When holes in Ca2Pd2Ge (space group Fdd2) is calculated with r2SCAN + SOC (remark: The undoped crystal's own electrons and holes change the coefficient by 10 μV/K or more up to 10²⁰ per cm³ at 300 K, up to 10²¹ at 600 K and up to 10²¹ at 900 K, and the second set's often at heavier doping and lower temperature too. Those values, of which some even have their sign reversed, hang on the overlap, and on giving electrons and holes the same relaxation time. HSE06 gives these bands no gap), the thermopower S with 1e+18 carriers/cm³ at 600 K is -9 uV/K, the thermopower S with 1e+19 carriers/cm³ at 600 K is -9 uV/K, the thermopower S with 1e+20 carriers/cm³ at 600 K is -5 uV/K and the thermopower S with 1e+21 carriers/cm³ at 600 K is 31 uV/K.
When electrons in the conduction band of Ba2SrS3 (space group Immm) is calculated with r2SCAN + SOC, the thermopower S with 1e+18 carriers/cm³ at 600 K is -591 uV/K, the thermopower S with 1e+19 carriers/cm³ at 600 K is -394 uV/K, the thermopower S with 1e+20 carriers/cm³ at 600 K is -204 uV/K and the thermopower S with 1e+21 carriers/cm³ at 600 K is -63 uV/K.